BaCaAu2Ge2 [P-3m1] by r2SCAN meta-GGA → elastic constant (C11) 132 GPa, elastic constant (C12) 38.5 GPa, elastic constant (C13) 44.1 GPa, elastic constant (C33) 67.1 GPa, elastic constant (C44) 30.1 GPa, elastic constant (C14) 3.8 GPa
tetragonal Ti3Ru2Pt [P4/mmm] by r2SCAN meta-GGA → states at the Fermi level per eV per atom of its element (Ti 3d) 1.03, states at the Fermi level per eV per atom of its element (Ru 4d) 0.29, states at the Fermi level per eV per atom of its element (Pt 5d) 0.58